Calculated properties

## NbInF3 (Pm-3m)
hybrid DFT (HSE06) results
volume of the unit cell: 79.43 Å³
number of formula units Z: 1

## Cu3ZnMnS5 (R3m)
DFT (r2SCAN) results
volume of the unit cell (hexagonal axes): 551.4 Å³
number of formula units Z: 3